Calculated properties

When the strontium scandium sulfide SrScS₂ (space group R-3m, #166) is calculated with r²SCAN, the cell volume V (hexagonal axes, Z = 3) is 261.4 Å³ and the volume per atom is 21.78 Å³.
When KClF₆ (space group R-3, #148) is calculated with PBEsol (remark: doubtful: two programs disagree under PBEsol), the cell volume V (hexagonal axes) is 354.0 Å³, the number of formula units Z is 3 and the volume per atom is 14.75 Å³.